## tetragonal CSi3 [No. 115]
r²SCAN results
vib. entropy (50 K): 1.6 J/(mol K)
vib. entropy (100 K): 9.6 J/(mol K)
vib. entropy (200 K): 33.6 J/(mol K)
vib. entropy (298 K): 58.0 J/(mol K)
vib. entropy (600 K): 115.6 J/(mol K)
vib. entropy (1000 K): 163.6 J/(mol K)

## rhombohedral CaMo6S8 [No. 148]
r²SCAN results
vib. entropy (50 K): 44 J/(mol K)
vib. entropy (100 K): 123 J/(mol K)
vib. entropy (200 K): 286 J/(mol K)
vib. entropy (298 K): 411 J/(mol K)
vib. entropy (600 K): 657 J/(mol K)
vib. entropy (1000 K): 844 J/(mol K)

## tetragonal AgInMn2Se4 [No. 121]
r2SCAN+rVV10 results
vib. entropy (50 K): 62.4 J/(mol K)
vib. entropy (100 K): 139.2 J/(mol K)
vib. entropy (200 K): 252.0 J/(mol K)
vib. entropy (298 K): 326.4 J/(mol K)
vib. entropy (600 K): 462.4 J/(mol K)
vib. entropy (1000 K): 564.0 J/(mol K)

## rhombohedral Ba3F3Se [No. 148]
r2SCAN+rVV10 results
vib. entropy (50 K): 36.4 J/(mol K)
vib. entropy (100 K): 102.9 J/(mol K)
vib. entropy (200 K): 202.3 J/(mol K)
vib. entropy (298 K): 267.4 J/(mol K)
vib. entropy (600 K): 387.1 J/(mol K)
vib. entropy (1000 K): 475.3 J/(mol K)

## cubic Al5CuSe8 [No. 216]
r²SCAN results
vib. entropy (50 K): 36 J/(mol K)
vib. entropy (100 K): 132 J/(mol K)
vib. entropy (200 K): 304 J/(mol K)
vib. entropy (298 K): 427 J/(mol K)
vib. entropy (600 K): 659 J/(mol K)
vib. entropy (1000 K): 836 J/(mol K)

## monoclinic F2OTe [No. 4]
r2SCAN+rVV10 results
vib. entropy (50 K): 12.4 J/(mol K)
vib. entropy (100 K): 34.0 J/(mol K)
vib. entropy (200 K): 72.8 J/(mol K)
vib. entropy (298 K): 102.8 J/(mol K)
vib. entropy (600 K): 164.8 J/(mol K)
vib. entropy (1000 K): 214.0 J/(mol K)

## monoclinic BaCuO6Te2 [No. 15]
r²SCAN results
vib. entropy (50 K): 38 J/(mol K)
vib. entropy (100 K): 97 J/(mol K)
vib. entropy (200 K): 195 J/(mol K)
vib. entropy (298 K): 268 J/(mol K)
vib. entropy (600 K): 421 J/(mol K)
vib. entropy (1000 K): 543 J/(mol K)

## GdMoO4F [P21/c]
r²SCAN results
vib. entropy (50 K): 14.0 J/(mol K)
vib. entropy (100 K): 46.2 J/(mol K)
vib. entropy (200 K): 109.2 J/(mol K)
vib. entropy (298 K): 158.2 J/(mol K)
vib. entropy (600 K): 262.5 J/(mol K)
vib. entropy (1000 K): 347.2 J/(mol K)

## monoclinic Ag2F3 [No. 15]
r²SCAN results
vib. entropy (50 K): 35.5 J/(mol K)
vib. entropy (100 K): 78.5 J/(mol K)
vib. entropy (200 K): 142.0 J/(mol K)
vib. entropy (298 K): 186.0 J/(mol K)
vib. entropy (600 K): 269.5 J/(mol K)
vib. entropy (1000 K): 332.5 J/(mol K)

## tetragonal zinc silicate (Zn2SiO4) [No. 121]
r²SCAN results
vib. entropy (50 K): 9.1 J/(mol K)
vib. entropy (100 K): 33.6 J/(mol K)
vib. entropy (200 K): 84.0 J/(mol K)
vib. entropy (298 K): 127.4 J/(mol K)
vib. entropy (600 K): 226.1 J/(mol K)
vib. entropy (1000 K): 309.4 J/(mol K)
measured: Zn2SiO4 (willemite, R-3): standard entropy 131.4 J/(mol K) (298.15 K, calorimetry)

## orthorhombic cobalt tellurite (CoTeO3) [No. 62]
r2SCAN+U results
vib. entropy (50 K): 7.0 J/(mol K)
vib. entropy (100 K): 28.0 J/(mol K)
vib. entropy (200 K): 72.5 J/(mol K)
vib. entropy (298 K): 109.5 J/(mol K)
vib. entropy (600 K): 186.5 J/(mol K)
vib. entropy (1000 K): 247.5 J/(mol K)

## BiSbO3 [Pnnm]
r2SCAN+rVV10 results
vib. entropy (50 K): 20.5 J/(mol K)
vib. entropy (100 K): 51.0 J/(mol K)
vib. entropy (200 K): 101.0 J/(mol K)
vib. entropy (298 K): 139.0 J/(mol K)
vib. entropy (600 K): 216.5 J/(mol K)
vib. entropy (1000 K): 278.0 J/(mol K)

## orthorhombic ordered CdTe0.75S0.25 [No. 31]
r2SCAN+rVV10 results
vib. entropy (50 K): 19.4 J/(mol K)
vib. entropy (100 K): 41.2 J/(mol K)
vib. entropy (200 K): 71.0 J/(mol K)
vib. entropy (298 K): 89.8 J/(mol K)
vib. entropy (600 K): 124.0 J/(mol K)
vib. entropy (1000 K): 149.4 J/(mol K)

## orthorhombic CuMgP [No. 62]
r²SCAN results
vib. entropy (50 K): 6.6 J/(mol K)
vib. entropy (100 K): 25.5 J/(mol K)
vib. entropy (200 K): 61.2 J/(mol K)
vib. entropy (298 K): 87.3 J/(mol K)
vib. entropy (600 K): 137.1 J/(mol K)
vib. entropy (1000 K): 174.9 J/(mol K)

## orthorhombic phosphorus pentabromide (PBr5) [No. 57]
r2SCAN+rVV10 results
vib. entropy (50 K): 59.4 J/(mol K)
vib. entropy (100 K): 123.0 J/(mol K)
vib. entropy (200 K): 205.8 J/(mol K)
vib. entropy (298 K): 259.8 J/(mol K)
vib. entropy (600 K): 360.0 J/(mol K)
vib. entropy (1000 K): 435.6 J/(mol K)

## triclinic Ba2C4N4O4 [No. 2]
r²SCAN results
vib. entropy (50 K): 31 J/(mol K)
vib. entropy (100 K): 88 J/(mol K)
vib. entropy (200 K): 186 J/(mol K)
vib. entropy (298 K): 262 J/(mol K)
vib. entropy (600 K): 431 J/(mol K)
vib. entropy (1000 K): 584 J/(mol K)

## tetragonal AgF10PXe2 [No. 140]
r2SCAN+rVV10 results
vib. entropy (50 K): 76 J/(mol K)
vib. entropy (100 K): 172 J/(mol K)
vib. entropy (200 K): 312 J/(mol K)
vib. entropy (298 K): 417 J/(mol K)
vib. entropy (600 K): 633 J/(mol K)
vib. entropy (1000 K): 804 J/(mol K)

## LiBa2AlS4 [P21/m]
r2SCAN+rVV10 results
vib. entropy (50 K): 31.2 J/(mol K)
vib. entropy (100 K): 87.2 J/(mol K)
vib. entropy (200 K): 181.6 J/(mol K)
vib. entropy (298 K): 249.6 J/(mol K)
vib. entropy (600 K): 380.8 J/(mol K)
vib. entropy (1000 K): 481.6 J/(mol K)

## SnAs2O4 [P21/c]
r²SCAN results
vib. entropy (50 K): 23.8 J/(mol K)
vib. entropy (100 K): 60.9 J/(mol K)
vib. entropy (200 K): 126.0 J/(mol K)
vib. entropy (298 K): 176.4 J/(mol K)
vib. entropy (600 K): 282.8 J/(mol K)
vib. entropy (1000 K): 368.2 J/(mol K)

## monoclinic Mg2N3Nb [No. 15]
r²SCAN results
vib. entropy (50 K): 3.0 J/(mol K)
vib. entropy (100 K): 15.0 J/(mol K)
vib. entropy (200 K): 52.8 J/(mol K)
vib. entropy (298 K): 90.0 J/(mol K)
vib. entropy (600 K): 177.0 J/(mol K)
vib. entropy (1000 K): 249.0 J/(mol K)

## α-gadolinium molybdate (Gd2Mo3O12)
r²SCAN results
vib. entropy (50 K): 32 J/(mol K)
vib. entropy (100 K): 104 J/(mol K)
vib. entropy (200 K): 246 J/(mol K)
vib. entropy (298 K): 360 J/(mol K)
vib. entropy (600 K): 609 J/(mol K)
vib. entropy (1000 K): 813 J/(mol K)

## monoclinic Gd2O9W2 [No. 14]
r²SCAN results
vib. entropy (50 K): 22 J/(mol K)
vib. entropy (100 K): 74 J/(mol K)
vib. entropy (200 K): 179 J/(mol K)
vib. entropy (298 K): 268 J/(mol K)
vib. entropy (600 K): 460 J/(mol K)
vib. entropy (1000 K): 618 J/(mol K)
measured: standard entropy 361 J/(mol K) (298 K)

## tetragonal Cl5CsPb2 [No. 140]
r2SCAN+rVV10 results
vib. entropy (50 K): 72.8 J/(mol K)
vib. entropy (100 K): 164.0 J/(mol K)
vib. entropy (200 K): 285.6 J/(mol K)
vib. entropy (298 K): 361.6 J/(mol K)
vib. entropy (600 K): 499.2 J/(mol K)
vib. entropy (1000 K): 600.8 J/(mol K)

## orthorhombic Al2O6Se [No. 58]
r²SCAN results
vib. entropy (50 K): 1.8 J/(mol K)
vib. entropy (100 K): 12.6 J/(mol K)
vib. entropy (200 K): 54.0 J/(mol K)
vib. entropy (298 K): 101.7 J/(mol K)
vib. entropy (600 K): 224.1 J/(mol K)
vib. entropy (1000 K): 329.4 J/(mol K)